DFT (r2SCAN) run on CsKTe (No. 62) finished: net moment = 0.00 μB/formula unit
DFT (r2SCAN) run on WMn₂B₄ (No. 71) finished: net moment = 4.19 μB per formula unit
DFT (r2SCAN) run on Sr3VSb3 (I-4m2) (remark: the magnetic order is undecided) finished: total spin moment = 0.00 μB/formula unit
r2SCAN+U run on chromium sesquioxide (No. 60) finished: magnetic moment = 0.00 μB per formula unit